Computed values

DFT-r2SCAN gives the lithium bismuth oxide Li$_5$BiO$_5$ in C2/m (remark: without LO-TO splitting) a highest Γ-point phonon frequency of 647 1/cm.
DFT (LDA) gives HRhS$_2$ in Pmn2$_1$ (ε$_{biax}$ = +1.6% in the (010) plane, all other strains zero) an E$_{strain}$ of 4.619 meV/atom and an avg. in-plane stress (+ = tension) of 3.430 GPa.
PET-OMat-S (machine-learned potential) gives Cd$_6$BeS$_3$Te$_4$ in R3m an average volume per atom of 29.8 Å3/atom.
DFT-HSE06 gives a complex of Ca-site Y and Ca-site Y in calcium fluoride CaF$_2$ in Fm$\bar{3}$m (remark: the host may rearrange around Y_Ca–Y_Ca(-2); the host may rearrange around Y_Ca(-1)) a binding energy (positive if bound) for $\mathrm{Y_{Ca}}$[-1] + $\mathrm{Y_{Ca}}$[-1] -> ($\mathrm{Y_{Ca}}$-$\mathrm{Y_{Ca}}$)[-2] of 0.45 eV.